Simulation summary

Zn<sub>2</sub>CdTe<sub>3</sub> (C222<sub>1</sub>, orthorhombic) was studied in Stillinger-Weber (force field), where its frequency of the lowest Γ-point optical mode (negative values denote imaginary frequencies) equals 62.75 cm-1.